DFT results

r2SCAN+rVV10 shifted to the HSE06 gap run on K₄TlCl₅ (I4/m, tetragonal) finished: onset of direct absorption at 1 per μm = 5.00 eV, calculated onset above band gap = 0.02 eV, onset of direct absorption at 10 per μm = 5.00 eV, direct absorption at 589 nm = 0.00 per μm, efficiency of an ideal solar cell 0.5 μm thick by direct absorption = 0.0 %
r2SCAN+rVV10 shifted to the HSE06 gap run on Ge₇F₁₆ (Cc, monoclinic) finished: onset of direct absorption at 1 per μm = 5.83 eV, calculated onset above band gap = 0.04 eV, onset of direct absorption at 10 per μm = 6.20 eV, direct absorption at 589 nm = 0.00 per μm, efficiency of an ideal solar cell 0.5 μm thick by direct absorption = 0.0 %
r2SCAN shifted to the HSE06 gap run on CdTcO4Cl (C2/m) finished: onset of direct absorption at 1 per μm = 3.69 eV, calculated onset above band gap = 0.17 eV, onset of direct absorption at 10 per μm = 4.15 eV, direct absorption at 589 nm = 0.00 per μm, efficiency of an ideal solar cell 0.5 μm thick by direct absorption = 0.7 %
r2SCAN shifted to the HSE06 gap run on Na₂Sc(CO₃)(PO₄) (P2₁/m, monoclinic) finished: onset of direct absorption at 1 per μm = 6.58 eV, calculated onset above band gap = 0.03 eV, onset of direct absorption at 10 per μm = 7.31 eV, direct absorption at 589 nm = 0.00 per μm, efficiency of an ideal solar cell 0.5 μm thick by direct absorption = 0.0 %
r2SCAN shifted to the HSE06 gap run on SrCaCuO₂Cl₂ (I4mm, tetragonal) finished: onset of direct absorption at 1 per μm = 3.69 eV, calculated onset above band gap = 0.78 eV, onset of direct absorption at 10 per μm = 3.76 eV, direct absorption at 589 nm = 0.00 per μm, efficiency of an ideal solar cell 0.5 μm thick by direct absorption = 0.4 %
r2SCAN+U shifted to the HSE06 gap run on Ca₂MnO₃ (Immm, orthorhombic) finished: onset of direct absorption at 1 per μm = 4.83 eV, calculated onset above band gap = 0.62 eV, onset of direct absorption at 10 per μm = 5.64 eV, direct absorption at 589 nm = 0.00 per μm, efficiency of an ideal solar cell 0.5 μm thick by direct absorption = 0.0 %
r2SCAN+rVV10 shifted to the HSE06 gap run on C₁₄H₁₆N₂S₂ (P2₁/c, monoclinic) finished: onset of direct absorption at 1 per μm = 4.47 eV, calculated onset above band gap = 0.09 eV, onset of direct absorption at 10 per μm = 4.56 eV, direct absorption at 589 nm = 0.00 per μm, efficiency of an ideal solar cell 0.5 μm thick by direct absorption = 0.0 %
r2SCAN+rVV10 shifted to the HSE06 gap run on C₁₄H₁₇BrN₂ (P2₁, monoclinic) finished: onset of direct absorption at 1 per μm = 4.96 eV, calculated onset above band gap = 0.21 eV, onset of direct absorption at 10 per μm = 5.20 eV, direct absorption at 589 nm = 0.00 per μm, efficiency of an ideal solar cell 0.5 μm thick by direct absorption = 0.0 %